Calculated properties

Crystal, Space group, Functional, Absorptive part ε_2 of the interband dielectric function averaged from 800 to 2500 nm
Ga5IrU, #123, r2SCAN, 38
GaRu2V, #123, r2SCAN, 18